triclinic AgLiCdSiSe₂S₂ (No. 1) by PBEsol => conventional cell volume 179.6 Å³, number of formula units Z 1